Simulation summary

According to PBE0, a H–vacancy defect pair (H_i–V_O) in rutile GeO2 (P4_2/mnm) (remark: the atom fills the vacancy) has a (+3/+1) charge transition level above the VBM of 2.11 eV.
At the DFT-r2SCAN level, a Hf–Al defect pair (Hf_Si–Al_Si) in alpha-quartz SiO2 (P3_221) (remark: the host may rearrange around Al_Si–Hf_Si(+1)) shows a (+1/0) charge transition level above the VBM of -0.31 eV.